Computed values

Task: estimate the PBE result for MnIrSi (No. 62).
Answer: cell volume 168.6 Å³ and number of atoms in the cell 12

Q: What does MACE-MPA-0 (machine-learned potential) give for Ti2ZnSn (No. 139)?
A: The cell volume is 137.7 Å³, the number of atoms in the cell is 8 and the volume per atom is 17.21 Å³.

Task: estimate the GAM result for Sc2LiAlGa (No. 26) (remark: doubtful: it relaxed to a cell whose proportions differ from the given one's by over 8%).
Answer: cell volume (Z = 2) 190.9 Å³ and volume per atom 19.09 Å³

Q: What does vdW-DF2 give for defect chalcopyrite HgGa2S4?
A: The cell volume is 354.3 Å³ and the number of formula units Z is 2.

Q: What does r2SCAN+rVV10 give for SiSe (No. 36)?
A: The cell volume (8 atoms) is 195.3 Å³.

Task: estimate the r2SCAN result for HfZr2TiS2O6 (No. 5).
Answer: cell volume 397.7 Å³, number of atoms in the cell 24 and volume per atom 16.57 Å³

Task: estimate the LDA result for chalcopyrite ZnSnAs2.
Answer: cell volume 391.9 Å³, number of atoms in the cell 16 and volume per atom 24.49 Å³

Task: estimate the HSE06 result for Rb2TeBr3Cl3 (No. 8).
Answer: cell volume (18 atoms) 630.5 Å³ and volume per atom 35.03 Å³